r2SCAN gives Ba$_{2}$LaAgF$_{8}$ [I4/mmm, No. 139] a volume of 18 Å3/atom.